Computed values

Crystal & Space group & Theory & Result \\
\hline
copper tantalum sulfide & P-43m & HSE06 hybrid DFT & cell volume V 153.2 Å³; number of formula units Z 1 \\
HfSnS2Se2 & P-3m1 & PET-MAD-S 1.6+D3(BJ) (machine-learned potential) & conventional cell volume 144.4 Å³; number of atoms in the cell 6 \\
LiVSi2O6 & C2/c & DFT (PBEsol) & cell volume V (Z = 4) 412.1 Å³ \\
Ga3AlSb4 & P3m1 & r2SCAN meta-GGA & conventional cell volume (8 atoms) 232.2 Å³ \\
Ga6P2As3Sb & Cm & GFN1-xTB (tight binding) & cell volume 581.4 Å³; number of formula units Z 2 \\
SnWO4 & C2/c & r2SCAN+rVV10 & volume of the conventional unit cell 343.0 Å³; number of formula units Z 4; volume per atom 14.29 Å³ \\
CePt2P2 & I4/mmm & DFT (PBEsol) & unit cell volume 167.5 Å³; number of formula units Z 2; volume per atom 16.75 Å³ \\
β-V2N & P-31m & r2SCAN meta-GGA & cell volume V 92.97 Å³; number of formula units Z 3; volume per atom 10.33 Å³ \\
Ba6MgCu2 & Immm & r2SCAN meta-GGA & unit cell volume 1575 Å³; number of formula units Z 4 \\
Cd4Zn2SSe5 & P1 & Stillinger-Weber (force field) & volume of the conventional unit cell (Z = 1) 305.8 Å³ \\
IrAl5 & Pmmm & DFT (PBEsol) & unit-cell volume 89.66 Å³; number of formula units Z 1 \\
Ni3In & Pm-3m & HSE06 hybrid DFT & conventional cell volume 51.69 Å³; number of formula units Z 1 \\
NbSeTe & P63mc & rev-vdW-DF2 & volume of the conventional unit cell (Z = 2) 147.0 Å³; volume per atom 24.51 Å³ \\
BaSr2Hf3O9 & P-3m1 & AM05 & unit cell volume 210.1 Å³; number of atoms in the cell 15 \\
AlMo3 & Immm & DFT (PBEsol) & volume of the unit cell 120.8 Å³; number of formula units Z 2 \\
PbHgSeTe & Cm & HISS & unit cell volume 524.0 Å³; number of atoms in the cell 16 \\
Ge2As2Te5 & R3m & rev-vdW-DF2 & conventional cell volume (hexagonal axes) 763.8 Å³; number of formula units Z 3; volume per atom 28.29 Å³ \\
Au3SnBi2 & I4/mmm & r2SCAN+SOC & unit-cell volume 297.5 Å³; number of formula units Z 2 \\
Ta2TcN2 & I4/mmm & r2SCAN meta-GGA & unit cell volume 114.1 Å³; number of atoms in the cell 10 \\
SrCaAg2 & P4/mmm & r2SCAN meta-GGA & conventional cell volume 109.2 Å³; number of formula units Z 1 \\
Ga3AlN2P2 & Cmm2 & DFT (PBEsol) & cell volume (16 atoms) 243.7 Å³; volume per atom 15.23 Å³ \\
Co4Pt3Cu5 & Pmm2 & DFT (PBE) & volume of the unit cell (12 atoms) 153.8 Å³ \\
Yb2PaN3 & C2/m & r2SCAN meta-GGA & conventional cell volume (24 atoms) 350.9 Å³ \\
LiCoP2O7 & P1 & r2SCAN+U & unit cell volume (Z = 1) 114.1 Å³ \\